Ba2MnCu3Sb4 (barium manganese copper antimonide) in P-4m2 by PBE → calculated density 6.61 g/cm^3, cohesive energy per atom 3.31 eV atom⁻¹, total density of states (TDOS) at EF 0.42 per eV per atom
LaMg2Al in F-43m by r2SCAN → calculated density 3.67 g/cm^3, signed distance to the hull of all other phases (positive above) 75 meV atom⁻¹, cohesive energy per atom 2.95 eV atom⁻¹, total density of states (TDOS) at EF 0.27 per eV per atom
SnAs2Te4 in R-3m by r2SCAN → calculated density 6.13 g/cm^3, cohesive energy per atom 2.62 eV atom⁻¹
SnS8F2 in P1 by r2SCAN → calculated density 2.49 g/cm^3, signed distance to the hull of all other phases (positive above) 95 meV atom⁻¹, cohesive energy per atom 3.19 eV atom⁻¹
K2Ga4O7 (potassium gallium oxide) in P-31m by r2SCAN → calculated density 5.04 g/cm^3, cohesive energy per atom 4.60 eV atom⁻¹
WRu2B5 (tungsten ruthenium boride) in P-6m2 by B3LYP → calculated density 9.56 g/cm^3
Be6SiC4 in P-42m by r2SCAN → calculated density 2.62 g/cm^3, cohesive energy per atom 5.38 eV atom⁻¹
K3V5O14 (potassium vanadium oxide) in P31m by r2SCAN+U → calculated density 3.02 g/cm^3, signed distance to the hull of all other phases (positive above) -12 meV atom⁻¹
Ag2UCl6 in P321 by r2SCAN+rVV10 → calculated density 5.62 g/cm^3, cohesive energy per atom 3.71 eV atom⁻¹
Na5InS4 in Pmn21 by r2SCAN → calculated density 2.45 g/cm^3, cohesive energy per atom 3.17 eV atom⁻¹
YCo2B6 (yttrium cobalt boride) in Pmma by PBE → calculated density 5.59 g/cm^3, signed distance to the hull of all other phases (positive above) 71 meV atom⁻¹, cohesive energy per atom 6.19 eV atom⁻¹, total density of states (TDOS) at EF 0.48 per eV per atom
SrMgRhH6 (strontium magnesium rhodium hydride) in F-43m by r2SCAN → calculated density 4.02 g/cm^3, signed distance to the hull of all other phases (positive above) 98 meV atom⁻¹, cohesive energy per atom 2.95 eV atom⁻¹, total density of states (TDOS) at EF 0.21 per eV per atom